First-principles data

1. CaY5RuIr3Ge2Si4 [#8]: DFT-r2SCAN unit cell volume (32 atoms) 622.4 Å³
2. BeS [P42/mnm]: DFT-r2SCAN unit cell volume 121.0 Å³, number of formula units Z 4